Calculated properties

According to r²SCAN, the (11-20) surface of YScCS (R3m) (5.3 Å film) has a surface electron affinity of 2.88 eV. At the r2SCAN+rVV10 level, K2Na(CO3)(HCO3)·2H2O (010) (Pnma) (outermost layer K, subsurface O, from the bulk band edges) shows a surface electron affinity of -0.08 eV. According to HSE, the (001) surface of BeP2 (P21/c) (10.3 Å film) has a surface electron affinity of 4.75 eV. At the r²SCAN level, the (11-1) surface of Ca2Fe7O11 (C2/m) (ending in CaFeO2 over O, from the bulk band edges) shows a surface electron affinity of 2.85 eV. According to HSE, RbNb4Br11 (001) (Pmma) (outermost layer half a layer of Rb, subsurface Br, from the bulk band edges) has a surface electron affinity of 3.61 eV. At the DFT-LDA level, a sheet of ordered W0.5Mo0.5S2 (Cmm2) (4 layers) shows a surface electron affinity of 4.53 eV. According to r2SCAN+rVV10, boron disulfide (001) (P21/c) (outermost layer BS2, subsurface BS2, from the bulk band edges) has a surface electron affinity of 3.49 eV. At the HSE level, C2H7GdO8S (001) (P-1) (outermost layer H, subsurface H, from the bulk band edges) shows a surface electron affinity of 1.11 eV. According to r2SCAN+rVV10, Cu2InGaTe4 (101) (I-42m) (outermost layer Te, subsurface Cu, from the bulk band edges) has a surface electron affinity of 5.07 eV. At the HSE level, the (001) surface of UO2(SeO3) (P21/m) (ending in Se over 2 O, from the bulk band edges) shows a surface electron affinity of 3.86 eV. According to r²SCAN, the (100) surface of La2CuSbS5 (Ima2) (ending in half a plane of LaSbS over 2 S, from the bulk band edges) has a surface electron affinity of 3.08 eV. At the r2SCAN+rVV10 level, Ba8Bi4OF2 (101) (I4/mmm) (outermost layer half a layer of BaO, subsurface Ba, from the bulk band edges) shows a surface electron affinity of 1.93 eV. According to r²SCAN, AgRh(SO4)2 (110) (C2/m) (outermost layer half a layer of O, subsurface S, half a layer of O and 2 O, from the bulk band edges) has a surface electron affinity of 6.94 eV. At the HSE level, RuSi4P4 (101) (P1) (outermost layer Si, subsurface P, from the bulk band edges) shows a surface electron affinity of 3.63 eV. According to r2SCAN+rVV10, AgInTeS (110) (Cc) (outermost layer Te, subsurface In, from the bulk band edges) has a surface electron affinity of 4.73 eV. According to r²SCAN, Sr2ZnF6 (010) (Cmce) (outermost layer F, subsurface Zn, from the bulk band edges) has a surface electron affinity of 1.53 eV. At the r2SCAN+rVV10 level, the (11-26) surface of BiSiTe3 (P-31m) (ending in 1.5 Te (out of BiSiTe3) over Si0.5Te1.5 (out of BiSiTe3), BiSi0.5Te1.5 (out of BiSiTe3), BiSiTe1.5 (out of BiSiTe3) and BiSiTe3, from the bulk band edges) shows a surface electron affinity of 4.26 eV. At the HSE level, the (1-10) surface of C20H26O16Zn2 (P-1) (ending in HO (out of CH3O2) over H3O, from the bulk band edges) shows a surface electron affinity of 2.51 eV. At the HSE level, lutetium pyrosilicate (001) (P21/c) (outermost layer half a layer of O, subsurface Si, O, Lu, O, O, O, Lu, O, Si and 2 O, from the bulk band edges) shows a surface electron affinity of 1.76 eV. At the BEEF-vdW level, HgZn3STe3 (11-20) (P3m1) (6.4 Å film) shows a surface electron affinity of 3.99 eV. At the HSE level, the (11-1) surface of LaAgW2O8 (C2/m) (ending in O over O, from the bulk band edges) shows a surface electron affinity of 3.96 eV. According to r2SCAN+D4, Cd2ZnSSe2 (110) (Cmc21) (18.6 Å film) has a surface electron affinity of 4.53 eV. At the HSE level, the (010) surface of Y2V2O7 (P-1) (ending in O over O and YV, from the bulk band edges) shows a surface electron affinity of 2.77 eV. According to r2SCAN+rVV10, the (101) surface of AgGaTeSe (I212121) (ending in Te over Ga, from the bulk band edges) has a surface electron affinity of 4.62 eV. At the r2SCAN+U level, SrNi4O8 (01-15) (R-3m) (outermost layer O, subsurface O and SrNi2, from the bulk band edges) shows a surface electron affinity of 4.06 eV. At the HSE level, YNiSb (100) (F-43m) (outermost layer half a layer of Ni, subsurface YSb, from the bulk band edges) shows a surface electron affinity of 3.26 eV. At the r2SCAN-L level, a sheet of CaSn2Br6 (C2/m) (1 layer) shows a surface electron affinity of 3.79 eV. According to DFT-LDA, ScSe2 (001) (C2/m) (20.9 Å film) has a surface electron affinity of 4.84 eV. According to HSE, BaSbO2Cl (130) (Cmcm) (outermost layer Cl, subsurface SbO2, from the bulk band edges) has a surface electron affinity of 1.55 eV. According to r2SCAN+rVV10, Nd3Au3Bi4 (100) (I-43d) (outermost layer 2 Bi, subsurface Nd2Au2, from the bulk band edges) (remark: 4f levels left out) has a surface electron affinity of 3.92 eV. According to GGA-PBEsol, a sheet of CuC2NH2Br has an electron affinity of 3.69 eV. At the r²SCAN level, Sr3Pt2O6 (001) (C2/c) (outermost layer O, subsurface SrPt, from the bulk band edges) shows a surface electron affinity of 1.79 eV.